At the r2SCAN+SOC level, Zr5MoRh4 (P4/mmm) shows a unit cell volume of 178.3 Å³, a number of atoms in the cell of 10 and a volume per atom of 17.83 Å³.

At the DFT-r2SCAN level, In₃GaN₃As (Pm) shows a unit cell volume (Z = 1) of 137.4 Å³.

According to DFT-r2SCAN, Ta₂ZnAl₃ (R3̄m) has a unit cell volume (hexagonal axes, 18 atoms) of 273.2 Å³.

At the r2SCAN+U level, MgMnTeO₆ (P3̄1c) shows a unit cell volume (18 atoms) of 193.9 Å³.

According to r2SCAN+D3(BJ), SbS₂H (R3m) has a unit cell volume (hexagonal axes, 12 atoms) of 190.0 Å³ and a volume per atom of 15.84 Å³.

According to DFT (LDA), CaBSi (P-6m2) has a unit cell volume (3 atoms) of 45.52 Å³ and a volume per atom of 15.17 Å³.

According to MACE-MPA-0 (machine-learned potential), SrSi₄O₉ (C2) has a unit cell volume (Z = 2) of 316.1 Å³.

According to MS0, Ta₅Pd (P1̄) has a unit cell volume of 102.3 Å³ and a number of formula units Z of 1.

According to DFT-r2SCAN, Pa3Ge (Pm-3m) has a unit cell volume of 89.64 Å³ and a number of formula units Z of 1.

According to PET-MAD-S 1.6 (machine-learned potential), Sn₄Ge₂S₃Te₃ (P2/m) has a unit cell volume (12 atoms) of 329.7 Å³ and a volume per atom of 27.47 Å³.

At the SevenNet-0 (machine-learned potential) level, Au₄InSb (F4̄3m) shows a unit cell volume (Z = 4) of 511.9 Å³.

According to HISS, TaNbRh₄Al₆ (I4/mmm) has a unit cell volume (24 atoms) of 338.2 Å³ and a volume per atom of 14.09 Å³.

At the r2SCAN+D3(BJ) level, Ca₂FeO₃Br (P4/nmm) (remark: not the ground state) shows a unit cell volume (Z = 2) of 214.8 Å³.

According to DFT (LDA), muriate of potash has a unit cell volume of 226.7 Å³ and a number of formula units Z of 4.

At the r2SCAN+rVV10 level, Pb₂CdBr₆ (P3̄1m) shows a unit cell volume of 301.2 Å³ and a number of formula units Z of 1.

According to r2SCAN+rVV10, Y₂Ag₃ScTe₆ (C2/m) has a unit cell volume of 669.8 Å³ and a number of atoms in the cell of 24.

At the DFT-r2SCAN level, LaAgO₂ (R3̄m) shows a unit cell volume (hexagonal axes) of 232.5 Å³ and a number of formula units Z of 3.

According to SevenNet-0 (machine-learned potential), LiSr₂RuO₆ (I4/m) has a unit cell volume of 245.2 Å³ and a number of atoms in the cell of 20.

At the PET-OMat-S (machine-learned potential) level, LaYCr₂O₆ (R3) shows a unit cell volume (hexagonal axes) of 359.3 Å³ and a number of formula units Z of 3.

At the DFT-PBEsol level, Mo4Al (I4/m) shows a unit cell volume of 151.5 Å³, a number of atoms in the cell of 10 and a volume per atom of 15.15 Å³.

According to DFT-r2SCAN, alpha-Co₃Sn₂ has a unit cell volume of 305.8 Å³ and a number of formula units Z of 4.

At the DFT-r2SCAN level, RbSnTeCl (Pmn2₁) shows a unit cell volume of 282.8 Å³ and a number of atoms in the cell of 8.

According to DFT-PBEsol, Li₃Cu₄NbO₈ (C2/m) has a unit cell volume of 305.8 Å³ and a number of formula units Z of 2.

At the PBEsol+D3 level, B3 zinc monoxide shows a unit cell volume of 93.53 Å³ and a number of formula units Z of 4.

At the DFT-r2SCAN level, LiCaP (F4̄3m) shows a unit cell volume (Z = 4) of 228.5 Å³.

According to DFT-HSE06, Rb2GeBr2I2 (I4/mmm) has a unit cell volume (Z = 2) of 564.8 Å³.

At the DFT-r2SCAN level, Ca3Ag5Al6 (Pmmn) shows a unit cell volume (Z = 2) of 561.7 Å³.

According to DFT-r2SCAN, M'-yttrium orthotantalate (P2/c) has a unit cell volume (12 atoms) of 147.2 Å³ and a volume per atom of 12.27 Å³.

According to DFT-r2SCAN, LiCuMn₃Se₄ (P4̄3m) has a unit cell volume (Z = 1) of 203.7 Å³.

At the MACE-MPA-0 (machine-learned potential) level, TaFe₄Au (F4̄3m) shows a unit cell volume of 319.7 Å³, a number of atoms in the cell of 24 and a volume per atom of 13.32 Å³.

At the HSE06+D3 level, Al4S4BrClI2 (P1) shows a unit cell volume of 357.0 Å³ and a number of formula units Z of 1.

At the DFT (LDA) level, SrCa₃Ge₂O₈ (Pm) shows a unit cell volume of 166.7 Å³ and a number of formula units Z of 1.